First-principles data

monoclinic HfPN3 (space group C2/c, #15), 600 K
functional: DFT (r2SCAN)
lattice thermal conductivity κ_L of an individual 100 nm crystallite along the a axis: 2.7 W/(m K)
b-axis κ_ph within one 100 nm crystallite: 2.4 W/(m K)
c-axis lattice thermal conductivity of a single 100 nm grain: 5.2 W/(m K)

orthorhombic YMgAlS4 (space group Imma, #74), 300 K
functional: DFT (r2SCAN)
lattice thermal conductivity κ_L of an individual 100 nm crystallite along the a axis: 3.3 W/(m K)
b-axis κ_ph within one 100 nm crystallite: 4.0 W/(m K)
c-axis lattice thermal conductivity of a single 100 nm grain: 3.1 W/(m K)

monoclinic AlB12C2 (space group Cm, #8), 600 K
functional: DFT (r2SCAN)
lattice thermal conductivity κ_L of an individual 100 nm crystallite along the a axis: 9.7 W/(m K)
b-axis κ_ph within one 100 nm crystallite: 11 W/(m K)
c-axis lattice thermal conductivity of a single 100 nm grain: 9.5 W/(m K)

orthorhombic BaSn2O3 (space group Cmcm, #63), 300 K
functional: DFT (r2SCAN)
lattice thermal conductivity κ_L of an individual 100 nm crystallite along the a axis: 1.2 W/(m K)
b-axis κ_ph within one 100 nm crystallite: 0.79 W/(m K)
c-axis lattice thermal conductivity of a single 100 nm grain: 1.6 W/(m K)

AgMgAsO4 (space group I-4), at 300 K
functional: DFT (r2SCAN)
lattice thermal conductivity κ_L of an individual 100 nm crystallite along the a axis: 1.5 W/(m K)
b-axis κ_ph within one 100 nm crystallite: 1.5 W/(m K)
c-axis lattice thermal conductivity of a single 100 nm grain: 1.3 W/(m K)

FeVO4 (space group Cmcm), at 600 K
functional: r2SCAN+U
lattice thermal conductivity κ_L of an individual 100 nm crystallite along the a axis: 4.7 W/(m K)
b-axis κ_ph within one 100 nm crystallite: 3.6 W/(m K)
c-axis lattice thermal conductivity of a single 100 nm grain: 3.9 W/(m K)

orthorhombic Er3GaS6 (space group Cmc2_1, #36), 600 K
functional: DFT (r2SCAN)
lattice thermal conductivity κ_L of an individual 100 nm crystallite along the a axis: 1.3 W/(m K)
b-axis κ_ph within one 100 nm crystallite: 1.1 W/(m K)
c-axis lattice thermal conductivity of a single 100 nm grain: 1.4 W/(m K)

CuGaSeS (space group Cc), at 300 K
functional: DFT (r2SCAN)
lattice thermal conductivity κ_L of an individual 100 nm crystallite along the a axis: 3.0 W/(m K)
b-axis κ_ph within one 100 nm crystallite: 2.9 W/(m K)
c-axis lattice thermal conductivity of a single 100 nm grain: 3.2 W/(m K)

monoclinic LaVO4, 600 K
functional: DFT (r2SCAN)
lattice thermal conductivity κ_L of an individual 100 nm crystallite along the a axis: 1.6 W/(m K)
b-axis κ_ph within one 100 nm crystallite: 1.3 W/(m K)
c-axis lattice thermal conductivity of a single 100 nm grain: 1.4 W/(m K)

NaSr3NbO6 (space group R-3c), at 300 K
functional: DFT (r2SCAN)
lattice thermal conductivity κ_L of an individual 100 nm crystallite along the a axis: 2.8 W/(m K)
b-axis κ_ph within one 100 nm crystallite: 2.8 W/(m K)
c-axis lattice thermal conductivity of a single 100 nm grain: 3.0 W/(m K)

triclinic MgMnV(PO4)2F2 (space group P-1, #2), 300 K
functional: r2SCAN+U
lattice thermal conductivity κ_L of an individual 100 nm crystallite along the a axis: 3.9 W/(m K)
b-axis κ_ph within one 100 nm crystallite: 6.1 W/(m K)
c-axis lattice thermal conductivity of a single 100 nm grain: 4.4 W/(m K)

Ba3LaIrO6 (space group R-3c), at 300 K
functional: DFT (r2SCAN)
lattice thermal conductivity κ_L of an individual 100 nm crystallite along the a axis: 2.6 W/(m K)
b-axis κ_ph within one 100 nm crystallite: 2.6 W/(m K)
c-axis lattice thermal conductivity of a single 100 nm grain: 3.9 W/(m K)